First-principles data

LaVCuGe (Pnma, #62) was studied in DFT-PBE, where its conventional cell volume equals 328.0 Å³ and its number of formula units Z equals 4.